DFT results

Compound & Symmetry & Method & Bulk modulus K [GPa] \\
\hline
ScCu2O4 & I4_1/a & MACE-MPA-0 (machine-learned potential) & 168 \\